crystal & symmetry & case & theory & remark & result \\
\hline
rhombohedral NiS(10-11) grown on pyroxene-type BiGaO3(010) & - & - & r2SCAN+rVV10 & - & minimum atom–atom distance between film and substrate 2.64 Å \\
La2FeC2 & C2/m, monoclinic & - & DFT-r2SCAN & - & V/N 18.2 Å³/atom \\
RuB2 & Pmmn, orthorhombic & holes & r2SCAN + SOC & The undoped crystal's own electrons and holes change the coefficient by 10 μV/K or more up to 10²¹ per cm³ at 300 K, up to 10²¹ at 600 K and up to 10²¹ at 900 K, and the second set's often at heavier doping and lower temperature too. Those values, of which some even have their sign reversed, hang on the overlap, and on giving electrons and holes the same relaxation time. r2SCAN can close a real gap. HSE06 gives these bands no gap & Seebeck coefficient S at T = 600 K and doping concentration 1e+18 cm⁻³ -1 μV/K; Seebeck coefficient S at T = 600 K and doping concentration 1e+19 cm⁻³ -1 μV/K; Seebeck coefficient S at T = 600 K and doping concentration 1e+20 cm⁻³ -1 μV/K; Seebeck coefficient S at T = 600 K and doping concentration 1e+21 cm⁻³ 1 μV/K \\
HfNb2Mo(012) surface & Immm, orthorhombic & - & DFT-r2SCAN & - & E_surf 2.49 J/m² \\
kesterite CdCu2GeSe4 & I-4, tetragonal & - & DFT-r2SCAN & - & onset of the high-absorption region (α ≥ 10/μm) 1.163 eV; R at 589 nm 23.54 %; n(589 nm) 2.593; extinction coefficient k at 589 nm 0.810; n(193 nm) 2.124; extinction coefficient k at 193 nm 1.889 \\
NaPbBr2Cl & Cmcm, orthorhombic & - & DFT-HSE06 & - & theoretical band gap 4.23 eV \\
BeGaAsTe(210) surface & Pna21, orthorhombic & - & r2SCAN+rVV10 & - & E_surf 0.59 J/m² \\
HfIn & P21/m, monoclinic & on the lattice of NbIn & DFT-r2SCAN & - & DOS within ~0.2 eV of EF 0.755 states/eV per atom; average Fermi velocity 3.522 10⁵ m/s; direction-averaged Drude plasma frequency 3.985 eV; direction-averaged ρλ 12.77 10⁻¹⁶ Ω m² \\